compound, symmetry, system, functional, energy relative to the Cmcm structure [meV/atom]
BrI, Cmcm, initial space group Cmc21, rev-vdW-DF2, -0.09